First-principles data

GW (G0W0 from r2SCAN) predicts that Sn₃Br₂I₄ (space group No. 164) (under 4 GPa pressure) has a theoretical band gap of 2.1 eV.

r²SCAN gives VMoNiIr (space group No. 47) a shortest Ni–Ir distance of 2.63 angstrom and a shortest V–Mo distance of 2.63 angstrom.